Formula & Symmetry & Functional & Calculated E_gap [eV] \\
\hline
CaPdH2 & R-3m & HSE06 & 1.10 \\
pyrite-type MnSe2 & Pa-3 & HSE06 & 1.61 \\